First-principles data

Ba3YNb2O9 (barium yttrium niobium oxide) (space group #164); DFT (r2SCAN); hull distance 13 meV atom⁻¹; energy of cohesion 6.53 eV atom⁻¹; D(E_F) 0.17 per eV per atom; γ_bare 6.1 mJ/(mol K²); theoretical density 6.26 g cm⁻³
K2PdVS4 (potassium palladium vanadium sulfide) (space group #70); r2SCAN+rVV10; hull distance 82 meV atom⁻¹; energy of cohesion 4.02 eV atom⁻¹; D(E_F) 0.54 per eV per atom; γ_bare 10.24 mJ/(mol K²); theoretical density 3.13 g cm⁻³
Cu3TcCl8 (copper technetium chloride) (space group #5); DFT (r2SCAN); hull distance 29 meV atom⁻¹; energy of cohesion 3.15 eV atom⁻¹; D(E_F) 0.27 per eV per atom; γ_bare 7.6 mJ/(mol K²); theoretical density 3.66 g cm⁻³
Zr3Ni20B6 (zirconium nickel boride) (space group #225); DFT (r2SCAN); hull distance 0.0 meV atom⁻¹; energy of cohesion 5.50 eV atom⁻¹; D(E_F) 0.65 per eV per atom; γ_bare 44.7 mJ/(mol K²); theoretical density 8.44 g cm⁻³
Ti2MnPt2CuGa2 (space group #115); DFT (r2SCAN); hull distance 79 meV atom⁻¹; energy of cohesion 4.82 eV atom⁻¹; D(E_F) 0.47 per eV per atom; γ_bare 8.80 mJ/(mol K²); theoretical density 10.65 g cm⁻³; formation energy E_f calculated with spin–orbit coupling (SOC) -0.620 eV atom⁻¹
Nb2NiSe4S2 (space group #12); r2SCAN+rVV10; hull distance 42 meV atom⁻¹; energy of cohesion 4.77 eV atom⁻¹; D(E_F) 0.19 per eV per atom; γ_bare 4.05 mJ/(mol K²); theoretical density 5.48 g cm⁻³
Hf2TiIn intermetallic (space group #123); DFT (r2SCAN); hull distance 21 meV atom⁻¹; energy of cohesion 5.12 eV atom⁻¹; D(E_F) 0.72 per eV per atom; γ_bare 6.80 mJ/(mol K²); theoretical density 10.49 g cm⁻³; formation energy E_f calculated with spin–orbit coupling (SOC) -0.169 eV atom⁻¹
Sr4InS5 (strontium indium sulfide) (space group #79); r2SCAN+rVV10; hull distance 76 meV atom⁻¹; energy of cohesion 4.64 eV atom⁻¹; D(E_F) 0.15 per eV per atom; γ_bare 3.4 mJ/(mol K²); theoretical density 3.93 g cm⁻³